Simulation summary

Crystal & Symmetry & Method & Spectral reflectance R(λ) at 450 nm [%] & Spectral reflectance R(λ) at 550 nm [%] & Spectral reflectance R(λ) at 633 nm [%] & Spectral reflectance R(λ) at 650 nm [%] \\
\hline
cubic Ta$_{2}$WMo & Fm$\bar{3}$m & DFT (r2SCAN) & 50 & 49 & 53 & 55 \\